r2SCAN predicts that Nb2 Ru3 V1 in P4/mmm has a mean imaginary part of the interband dielectric function from 800 to 2500 nm of 47.
r2SCAN+rVV10 with HSE06 band edges gives the Sb self-interstitial (Sbᵢ) in rhombohedral SbI₃ in R3̄ (remark: further charges may be stable) an emission bandwidth at 300 K for hole capture by a center of charge +2 of 0.48 eV.
r2SCAN+rVV10 predicts that Cu1 In2 Mn1 Te4 in I4̄2m has an average on-site harmonic force constant for copper of 59 N/m, an average on-site harmonic force constant for manganese of 84 N/m, an average on-site harmonic force constant for indium of 92 N/m and an average on-site harmonic force constant for tellurium of 90 N/m.
r2SCAN+rVV10 gives Bi3 Se3 Te1 in P2₁/m a modulus of rigidity of 10 GPa and an elastic modulus of 27 GPa.